DFT results

| formula | space group | functional | result |
|---|---|---|---|
| alpha-cristobalite O₂Si | P4₁2₁2 | PBE | volume of the conventional unit cell 182.1 Å³; number of atoms in the cell 12; volume per atom 15.18 Å³ |
| Cu24AsSe9S2 | P1 | r²SCAN | conventional cell volume (36 atoms) 590.8 Å³; volume per atom 16.41 Å³ |
| Co₂Ni₃Pd₂Pt | Pmm2 | PET-OMat-S (machine-learned potential) | cell volume V 101.5 Å³; number of formula units Z 1 |
| SrAlGeF | P3m1 | r²SCAN | unit cell volume (4 atoms) 82.80 Å³; volume per atom 20.70 Å³ |
| CaMgN₂Zn | P3̄m1 | r²SCAN | unit cell volume 126.5 Å³; number of formula units Z 2; volume per atom 12.65 Å³ |
| K₃LaTe₆ | R3̄c | r2SCAN+rVV10 | unit-cell volume (hexagonal axes) 2345 Å³; number of formula units Z 6 |
| AsB₅N₃P | Amm2 | PBEsol | cell volume V (Z = 2) 206.4 Å³ |
| Ru3Nb2N5 | R-3m | PET-OMat-S (machine-learned potential) | unit-cell volume (hexagonal axes, Z = 3) 306.5 Å³ |
| Zr4Mo2Sn3C3 | C2/c | r²SCAN | unit cell volume (48 atoms) 803.5 Å³; volume per atom 16.74 Å³ |
| Pb2TiNbSe6 | P-3m1 | LDA | cell volume V 232.8 Å³; number of atoms in the cell 10 |
| C | Fd3̄m | r²SCAN | cell volume (8 atoms) 45.12 Å³ |
| HfS₃Te₃TiZr | P1 | rVV10 | cell volume (9 atoms) 241.5 Å³; volume per atom 26.83 Å³ |
| AsBaNa | P6₃mc | r2SCAN+rVV10 | cell volume (Z = 2) 178.5 Å³ |
| F₆GaLiTl₂ | Fm3̄m | PET-MAD-S 1.6 (machine-learned potential) | unit cell volume 549.4 Å³; number of atoms in the cell 40 |
| NiPSc₂ | Amm2 | LDA | unit cell volume (8 atoms) 125.2 Å³; volume per atom 15.64 Å³ |
| Cu2TeCl | I-42d | r2SCAN+rVV10 | unit cell volume (16 atoms) 354.2 Å³; volume per atom 22.14 Å³ |
| FeNi₈ | I4/mmm | r²SCAN | unit cell volume (18 atoms) 191.2 Å³ |
| Hf3Cr3B | Fd-3m | PBE | cell volume V 1763 Å³; number of formula units Z 16 |
| Ba₂S₂Se₂Si | P2₁/m | SevenNet-l3i5 (machine-learned potential) | unit cell volume (Z = 2) 415.1 Å³; volume per atom 29.65 Å³ |
| Ge₂MoSi₄W₂ | Imm2 | PET-OMAD-S (machine-learned potential) | volume of the unit cell 249.2 Å³; number of formula units Z 2; volume per atom 13.84 Å³ |
| CdSe₂Zn | Pmc2₁ | Stillinger-Weber (force field) | volume of the conventional unit cell 200.9 Å³; number of formula units Z 2 |
| CsLi2NdAs2 | P-3m1 | vdW-DF-cx | volume of the conventional unit cell (6 atoms) 154.8 Å³ |
| InOS₂Sb | Pnma | r2SCAN+rVV10 | volume of the unit cell (Z = 4) 432.2 Å³ |
| Cd₂HfO₄ | Pbam | PBE | cell volume V 188.8 Å³; number of formula units Z 2 |